Computed values

crystal	space group	theory	ratio of absorption cross-section to particle volume for a small sphere suspended in water at wavelengths of 400 to 700 nm [μm²/μm³]	ratio of absorption cross-section to particle volume for a small sphere suspended in water at wavelengths of 700 to 1350 nm [μm²/μm³]
orthorhombic Y3Mg2Au3Sn	Amm2	r²SCAN	18	4.9
orthorhombic Ni12B5As	Immm	r²SCAN	20	4.8
orthorhombic FeAl5	Pmma	r²SCAN	6.8	2.9
Pd13Te3	Fd-3m	r²SCAN	20	5.6
orthorhombic ScPd4Pt	Cmmm	r²SCAN	12	4.4
tetragonal LaRh2P2	P4/nmm	r²SCAN	16	6.4
tetragonal In4GaSn	P4/mmm	r²SCAN	4.1	0.84
orthorhombic Mo5SiP2	Immm	r²SCAN	9.2	5.1
tetragonal Ca2LaN	P4/nmm	r2SCAN+rVV10	45	11
orthorhombic YNiPt	Imma	r²SCAN	14	4.6
monoclinic CaAu2Al3	C2/m	r²SCAN	19	4.3
rhombohedral BaMgAg4Zn2	R-3m	r²SCAN	25	2.2
tetragonal Zr2NiPdAg2In2	P-4m2	r²SCAN	14	6.0
tetragonal ordered Ta0.2Nb0.8Rh	P4/mmm	r²SCAN	10	5.2
rhombohedral Zr2Fe3Co	R-3m	r²SCAN	12	3.6
Ca4InGe3	Pmm2	r²SCAN	11	6.5